PBEsol gives AlPOSe3 in P1 a cell volume (Z = 1) of 140.5 Å³.
PBEsol predicts that In2Al2NAs3 in Pmm2 has a volume of the conventional unit cell of 172.3 Å³ and a number of atoms in the cell of 8.
r²SCAN predicts that Ni5RhIn3Sn3 in Pmm2 has a unit cell volume (Z = 1) of 209.3 Å³.
r²SCAN predicts that VMn2B3 in C2/c has a unit cell volume (Z = 4) of 207.8 Å³ and a volume per atom of 8.660 Å³.
r²SCAN gives PrVGe3 in P63/mmc a volume of the unit cell of 194.4 Å³, a number of formula units Z of 2 and a volume per atom of 19.44 Å³.
r2SCAN+D3(BJ) predicts that Ru2RhAl3 in P4/mmm has a volume of the conventional unit cell (Z = 1) of 78.32 Å³.
PET-OMat-S (machine-learned potential) predicts that Heusler TiCo2Al in Fm-3m has a unit cell volume (16 atoms) of 196.9 Å³ and a volume per atom of 12.30 Å³.
r²SCAN predicts that Ag2AuGe in F-43m has a conventional cell volume of 282.1 Å³, a number of atoms in the cell of 16 and a volume per atom of 17.63 Å³.